Computed values

- orthorhombic tungsten tantalum carbide (WTaC₂) [#25]: r2SCAN cell volume (4 atoms) 43.72 Å³
- monoclinic lanthanum bismuth oxide (La₆Bi₈O₂₁) [#12]: r2SCAN unit-cell volume (140 atoms) 2559 Å³